DFT results

When KLaReTcO6 (space group C2/m) is calculated with HSE06, the volume of the unit cell (Z = 4) is 495.6 Å³ and the volume per atom is 12.39 Å³.

We ran MACE-MPA-0 (machine-learned potential) on CoMn3Te4 (space group C2/m) and found that its unit cell volume is 346.3 Å³ and its number of formula units Z is 2.

When tetragonal NaLiI₆O₁₆ (space group P4̄, No. 81) is calculated with PBE, the volume of the unit cell is 394.7 Å³, the number of formula units Z is 1 and the volume per atom is 16.44 Å³.

When rhombohedral Ta₂GaGe (space group R3m, No. 160) is calculated with rev-vdW-DF2, the unit cell volume (hexagonal axes) is 204.6 Å³ and the number of atoms in the cell is 12.

When hexagonal PdAg₂F (space group P6̄m2, No. 187) is calculated with r2SCAN, the unit cell volume is 58.72 Å³, the number of formula units Z is 1 and the volume per atom is 14.68 Å³.

We ran PBEsol on Hf3Au5 (space group P4/mmm) and found that its unit cell volume (8 atoms) is 145.9 Å³ and its volume per atom is 18.24 Å³.

When rhombohedral Pb₄HgSe₅ (space group R3̄m, No. 166) is calculated with PET-MAD-S 1.6 (machine-learned potential), the volume of the conventional unit cell (hexagonal axes, Z = 3) is 851.5 Å³.

We ran PBEsol on orthorhombic CaPbHf₂O₆ (space group Amm2, No. 38) and found that its conventional cell volume is 267.4 Å³, its number of atoms in the cell is 20 and its volume per atom is 13.37 Å³.

We ran PBEsol on tetragonal Zn₂AgGa (space group P4/mmm, No. 123) and found that its cell volume is 62.12 Å³ and its number of formula units Z is 1.

We ran PET-OMat-S (machine-learned potential) on cubic In₃Au (space group Fm3̄m, No. 225) and found that its cell volume (16 atoms) is 402.4 Å³.

We ran CHGNet 0.3.0 (machine-learned potential) on wurtzite GaN and found that its unit cell volume (Z = 2) is 46.69 Å³.

When NiMo3Se8 (space group R-3) is calculated with r2SCAN (remark: doubtful), the unit cell volume (hexagonal axes, Z = 3) is 718.7 Å³ and the volume per atom is 19.96 Å³.

We ran PBE on trigonal ordered Rb₀.₅Li₀.₅S (space group P3m1, No. 156) and found that its unit cell volume (16 atoms) is 441.0 Å³.

When rhombohedral SnHg₂Zn₂Te₅ (space group R3m, No. 160) is calculated with r2SCAN, the unit cell volume (hexagonal axes, 30 atoms) is 1027 Å³.

When monoclinic K₂Mg₂S₃ (space group C2/c, No. 15) is calculated with r2SCAN+rVV10, the cell volume is 1413 Å³ and the number of atoms in the cell is 56.

We ran PBEsol on orthorhombic ordered Ge₀.₅Si₀.₅O₂ (space group C222₁, No. 20) and found that its volume of the unit cell (24 atoms) is 350.0 Å³.

When monoclinic LiAlSiO₄ (space group Pc, No. 7) is calculated with r2SCAN, the unit-cell volume (Z = 2) is 160.9 Å³.

When trigonal Mg₇Zn₄GeO₁₂ (space group P3m1, No. 156) is calculated with r2SCANh, the volume of the conventional unit cell is 233.5 Å³ and the number of formula units Z is 1.

We ran r2SCAN on triclinic LiMgBO₃ (space group P1̄, No. 2) and found that its unit cell volume is 113.9 Å³ and its number of formula units Z is 2.

When orthorhombic Cr₂MoCN₂ (space group Amm2, No. 38) is calculated with MACE-MPA-0 (machine-learned potential), the volume of the unit cell is 105.5 Å³ and the number of formula units Z is 2.

When orthorhombic Sr₂CuO₃ (space group Immm, No. 71) is calculated with PBEsol, the volume of the unit cell (Z = 2) is 170.3 Å³ and the volume per atom is 14.19 Å³.

We ran HSE06 on tetragonal Pd₂Ag₂Al (space group I4/mmm, No. 139) and found that its cell volume V (10 atoms) is 156.8 Å³.

When monoclinic Cd₃ZnSSe₃ (space group Cm, No. 8) is calculated with Stillinger-Weber (force field), the unit cell volume is 409.6 Å³, the number of atoms in the cell is 16 and the volume per atom is 25.60 Å³.

We ran r2SCAN+rVV10 on monoclinic C₃H₈AgN₅S₃ (space group C2/c, No. 15) and found that its cell volume (160 atoms) is 1885 Å³ and its volume per atom is 11.78 Å³.